PBEsol+DMFT predicts that the (100) surface of Mg-La-Co compound Mg3La2Co2 (C2/m) (film thickness 5.0 Å) has a coefficient of the T-linear term in the electronic heat capacity of 15.673 mJ/(mol K²). PBEsol+DMFT predicts that CdCu4S5 (I-4) has a coefficient of the T-linear term in the electronic heat capacity of 17.84 mJ/(mol K²). PBEsol+DMFT predicts that SrPbHfNbO6 (P4/nmm) has a coefficient of the T-linear term in the electronic heat capacity of 12.71 mJ/(mol K²). PBEsol+DMFT predicts that AgNiI4 (silver nickel iodide) (C2) has a coefficient of the T-linear term in the electronic heat capacity of 25.284 mJ/(mol K²). PBEsol+DMFT gives D019 WCo3 (P63/mmc) (+1.6% biaxial strain in the (10-10) plane, other dimensions held) a coefficient of the T-linear term in the electronic heat capacity of 19.236 mJ/(mol K²). PBEsol+DMFT predicts that the (11-20) surface of RuCo3 (P-6m2) (3.8 Å film) has a coefficient of the T-linear term in the electronic heat capacity of 134.88 mJ/(mol K²). PBEsol+DMFT predicts that Nb2Ag (I4/mmm) has a coefficient of the T-linear term in the electronic heat capacity of 5.364 mJ/(mol K²). PBEsol+DMFT gives RhNi (P4/mmm) a coefficient of the T-linear term in the electronic heat capacity of 9.898 mJ/(mol K²). PBEsol+DMFT predicts that the Nb-Pd-Au compound NbPd3Au5 (Imm2) has a coefficient of the T-linear term in the electronic heat capacity of 22.320 mJ/(mol K²). PBEsol+DMFT predicts that BaSnRhGe2 (barium tin rhodium germanide) (Fmm2) has a coefficient of the T-linear term in the electronic heat capacity of 4.535 mJ/(mol K²). PBEsol+DMFT gives V2S3 (vanadium sulfide) (R-3c) a coefficient of the T-linear term in the electronic heat capacity of 6.875 mJ/(mol K²). PBEsol+DMFT predicts that MoPt (P4/mmm) has a coefficient of the T-linear term in the electronic heat capacity of 5.224 mJ/(mol K²). PBEsol+DMFT gives LaFeGe3 (lanthanum iron germanide) (I4mm) (biaxially strained by -0.75% in the (001) plane) a coefficient of the T-linear term in the electronic heat capacity of 6.625 mJ/(mol K²). PBEsol+DMFT gives TiSe2 (titanium selenide) (R3m) a coefficient of the T-linear term in the electronic heat capacity of 1.464 mJ/(mol K²). PBEsol+DMFT gives V3GaC (vanadium gallium carbide) (Cmcm) a coefficient of the T-linear term in the electronic heat capacity of 9.165 mJ/(mol K²). PBEsol+DMFT gives MoRu4Ge3 (molybdenum ruthenium germanide) (I4/mmm) a coefficient of the T-linear term in the electronic heat capacity of 41.520 mJ/(mol K²). PBEsol+DMFT predicts that infinite-layer CaCuO2 (+5.4% [001]/[100] shear strain) has a coefficient of the T-linear term in the electronic heat capacity of 3.692 mJ/(mol K²). PBEsol+DMFT predicts that LiTiSe2 (lithium titanium selenide) (R-3m) has a coefficient of the T-linear term in the electronic heat capacity of 14.284 mJ/(mol K²). PBEsol+DMFT predicts that the Pd-Ag compound Pd3Ag (Cmmm) has a coefficient of the T-linear term in the electronic heat capacity of 13.068 mJ/(mol K²). PBEsol+DMFT predicts that the (100) surface of LaCoSb2 (lanthanum cobalt antimonide) (P4/nmm) (film thickness 6.5 Å) has a coefficient of the T-linear term in the electronic heat capacity of 17.856 mJ/(mol K²). PBEsol+DMFT predicts that the Ti-Ir-Co compound TiIrCo4 (F-43m) (uniaxial [001] strain of +2.4%, laterally clamped) has a coefficient of the T-linear term in the electronic heat capacity of 91.62 mJ/(mol K²). PBEsol+DMFT predicts that ordered Ta0.5Nb0.5Fe2 (P-3m1) has a coefficient of the T-linear term in the electronic heat capacity of 18.291 mJ/(mol K²). PBEsol+DMFT gives the (110) surface of Sc-Ti-In compound Sc4TiIn5 (P4/mmm) (film thickness 4.4 Å) a coefficient of the T-linear term in the electronic heat capacity of 47.27 mJ/(mol K²). PBEsol+DMFT gives the Co-Pt-Cu-Al compound CoPtCu4Al (Pm) a coefficient of the T-linear term in the electronic heat capacity of 32.214 mJ/(mol K²).